With r²SCAN, we obtain for the (110) face of CrGa4 in Im-3m (terminated by a half layer of Ga, with CrGa2 beneath) an isotropic surface stress f (tensile positive) of -0.5 N/m.

Calculations on the (010) face of perovskite BiO3Sr (O-terminated, with O and SrO beneath) with r²SCAN yield an isotropic surface stress f (tensile positive) of -0.2 N/m.

With r²SCAN+rVV10, we obtain for the (041) face of Te5Ti in Cmcm (Te-terminated, with Te, a half layer of Ti, Te, 2 Te, Te and 2 Te beneath) an isotropic surface stress f (tensile positive) of 0.4 N/m.

With r²SCAN, we obtain for the (100) face of InNi2Sc2 in P4/mbm (Sc-terminated, with Ni beneath) an isotropic surface stress f (tensile positive) of 0.6 N/m.

Calculations on the (10-14) face of Ba4Ir3O12Ta in R-3m (terminated by a half layer of Ba2O2, with Ir beneath) with r²SCAN yield an isotropic surface stress f (tensile positive) of 0.2 N/m.

Calculations on the (10-11) face of MgNi6Si6 in P6/mmm (terminated by a half layer of Mg, with Si beneath) with r²SCAN yield an isotropic surface stress f (tensile positive) of 2.7 N/m.

Calculations on the (011) face of Ba2Bi2O5 in P21/c (Bi-terminated, with O beneath) with r²SCAN yield an isotropic surface stress f (tensile positive) of -0.2 N/m.

With r²SCAN, we obtain for the (100) face of L10 NiPt in P4/mmm (terminated by a half layer of Ni, with Pt beneath) an isotropic surface stress f (tensile positive) of 1.7 N/m.

Calculations on the (001) surface of LaOs4B4 in P42/n (ending in Os2B2 over La) with r²SCAN yield an isotropic surface stress f (tensile positive) of 2.8 N/m.

Calculations on the (010) face of AlMnO6Te in C2/c (Al-terminated, with 2 O and TeO2 beneath) with r²SCAN+U yield an isotropic surface stress f (tensile positive) of -0.5 N/m.

Calculations on the (10-10) face of SmSnZn in P63/mmc (terminated by 0.5 Sm (out of 2 Sm), with Zn (out of ZnSn), Sn (out of ZnSn), 1.5 Sm (out of 2 Sm) and ZnSn beneath) with r²SCAN yield an isotropic surface stress f (tensile positive) of 0.7 N/m.

With r²SCAN, we obtain for the (001) surface of PbO2 in Pnma (ending in half a plane of O over Pb, half a plane of O, 2 O, Pb, Pb, 2 O and 2 O) an isotropic surface stress f (tensile positive) of 1.0 N/m.

Calculations on the (10-11) face of pilsenite (Bi4Te3) (Te-terminated, with Bi beneath) with r²SCAN+rVV10 yield an isotropic surface stress f (tensile positive) of 0.6 N/m.

With r²SCAN, we obtain for the (010) face of ordered TiGe0.25Si1.75 in P-1 (GeSi3-terminated, with 4 Ti beneath) an isotropic surface stress f (tensile positive) of 2.0 N/m.

Calculations on the (130) face of GaOY3 in Cmcm (Ga-terminated, with Y beneath) with r²SCAN yield an isotropic surface stress f (tensile positive) of 1.3 N/m.

With r²SCAN, we obtain for the (100) face of HfInMgRh in P4mm (terminated by a half layer of RhIn, with MgHf beneath) an isotropic surface stress f (tensile positive) of 0.3 N/m.